compound & space group & functional & calculated band gap [eV] \\
\hline
Cs₂Cd₃Se₄ & Ibam & HSE06 & 2.5 \\
PdPt₂I₆ & P2₁/c & HSE06 & 1.8 \\
B3N2P & I-4m2 & GLLB-SC & 1.9 \\
Mg₄SnSi & P4/mmm & PBEsol & 0.0 \\